Computed values

| Compound | Symmetry | Method | Remark | ΔHf [eV atom⁻¹] |
|---|---|---|---|---|
| BCeCo₄ | P6/mmm, hexagonal | r2SCAN | - | -0.19 |
| GdLaO₂Os₂P₂ | P4mm, tetragonal | r2SCAN | - | -2.05 |
| Sr4W3S7 | Fm-3m | r2SCAN | - | -1.49 |
| Li2Mn2OF6 | P-1 | r2SCAN+U | - | -2.81 |
| Cs₃FeSe₄ | I4/mmm, tetragonal | LAK | not the ground state; doubtful: it includes the strain energy of another functional's geometry | -0.80 |
| Mg₂Pd₉Zn | P4/mmm, tetragonal | r2SCAN | - | -0.41 |
| Cu₅Zn₃ | Cmmm, orthorhombic | r2SCAN | - | -0.09 |
| RuSn₃Sr | I4mm, tetragonal | HSE06 | doubtful: it includes the strain energy of another functional's geometry | -0.37 |
| As₂CuFe₂H₂O₁₀ | P1̄, triclinic | r2SCAN+U | - | -1.41 |
| Rb5AuSb2 | R-3m | r2SCAN+rVV10 | - | -0.57 |
| Pb₄SSnTe₄ | R3̄m, rhombohedral | vdW-DF | doubtful: it includes the strain energy of another functional's geometry | -0.42 |
| LaMgNi₂P₂ | P3̄m1, trigonal | LAK | doubtful: it includes the strain energy of another functional's geometry | -0.87 |